First-principles data

compound  space group  theory  magnetic moment [μB per formula unit]
Ti3Ru4Rh2Sb3  P-3m1  r²SCAN  4.98